DFT results

## hexagonal In2PtHf6 (P-62m, #189), neutral Hf-site vacancy (V(Hf)) (14-fold site), 27-atom cell
DFT-HSE06 results
electronic density of states near the Fermi level (within about 0.4 eV): 0.643 states/eV per atom

## monoclinic AlCsS3 (P21/c, #14)
DFT-HSE06 results
theoretical VBM–CBM gap: 3.7 eV

## orthorhombic indium gallium zinc oxide (Cmcm, #63), hole carriers
HSE06 + spin-orbit coupling results
maximum S²σ/τ at 300 K: 22 ×10¹⁰ W/(m K² s)
maximum S²σ/τ at 600 K: 46 ×10¹⁰ W/(m K² s)
maximum S²σ/τ at 900 K: 60 ×10¹⁰ W/(m K² s)

## L12 hafnium trialuminide (Pm-3m, #221)
PBEsol + spin-orbit coupling results
superconducting gap Δ: 0.024 meV
λ_L: 32 nm
superconducting coherence length: 5600 nm
renormalized Sommerfeld coefficient γ_0(1 + λ_ep): 5.3 mJ/(K² mol of formula units)
DOS at E_F summed over both spin channels: 0.42 per eV per atom
ω_p: 7.1 eV

## tetragonal BiLiF4 (I41/a, #88)
r2SCAN shifted to the HSE06 gap + spin-orbit coupling results
long-wavelength limit of the optical refractive index n_∞: 1.72
high-frequency dielectric constant: 2.95
refractive index at 589 nm: 1.75
long-wavelength birefringence: 0.025
birefringence (λ = 589 nm): 0.025
Abbe number: 35

## monoclinic FeZr2Si2 (C2/m, #12)
DFT-r2SCAN results
single-crystal elastic constant C11: 256 GPa
single-crystal elastic constant C12: 125 GPa
single-crystal elastic constant C13: 46.8 GPa
single-crystal elastic constant C22: 240 GPa
single-crystal elastic constant C23: 93.2 GPa
single-crystal elastic constant C33: 294 GPa

## monoclinic C6H9NO5S (P21, #4)
r2SCAN+rVV10 results
theoretical smallest direct gap: 4.06 eV

## tetragonal Pt3Mg2Ca (P4/mmm, #123), on the lattice of CaMg2Au3
DFT-r2SCAN results
remark: without LO-TO splitting
highest optical phonon frequency at Γ: 255 cm^-1